Simulation summary

Tl₃LaTb₂Se₆ (space group C2/m) by r2SCAN+rVV10 (remark: 4f levels left out) -> computed band gap 1.55 eV